Simulation summary

Formula; Symmetry; Functional; Result
Hf2AlSi2; Immm, no. 71; MACE-MPA-0 (machine-learned potential); "unit-cell volume 165.3 Å³; number of formula units Z 2"
tetragonal PbTiO3; P4mm; GGA-PBE; unit-cell volume (5 atoms) 70.45 Å³
ScRu2Sb; Fm-3m, no. 225; r²SCAN+rVV10; unit-cell volume (Z = 4) 253.1 Å³
SrSn2; P-3m1, no. 164; r²SCAN; "unit-cell volume 99.33 Å³; number of atoms in the cell 3"